When tetragonal B2 Re1 Ti2 (space group P4/mbm, no. 127) is calculated with DFT-r2SCAN, the magnetic moment is 0.00 μB per formula unit.

We ran AM05 on tetragonal Co1 Fe4 Pt3 (space group P4/mmm, no. 123) and found that its total spin moment per formula unit is 14.03 μB.

We ran HSE03 on trigonal Cu1 Mg3 O6 Zn2 (space group P3m1, no. 156) (remark: another spin order may be lower) and found that its magnetic moment per formula unit is 1.00 μB.

When orthorhombic Lu1 P1 Se1 (space group Pnma, no. 62) is calculated with DFT-r2SCAN, the total spin moment is 0.00 μB per formula unit.

We ran DFT-PBE on tetragonal lithium orthoarsenate (Li3AsO4) (space group I-42m, no. 121) and found that its total magnetic moment is 0.00 μB/formula unit.

When Hf2SnVO8 (space group Cmm2) is calculated with DFT-r2SCAN (remark: another spin order may be lower), the total spin moment per formula unit is 1.00 μB.

When orthorhombic Cu1 Fe2 Zr6 (space group Immm, no. 71) is calculated with DFT-r2SCAN, the total magnetization is 0.00 μB per formula unit.

We ran DFT-r2SCAN on cubic Ni2 O7 Pb2 (space group Fd-3m, no. 227) and found that its magnetic moment per formula unit is 1.95 μB.